{"compound": "monoclinic Zn6Mg2Cs2As3P3", "space_group": "C2", "system": "C2 ordering, 67% unlike pairs", "method": "PBEsol", "relative energy vs. the C2 ordering with 73% heteroatomic pairs [meV per atom]": -0.080}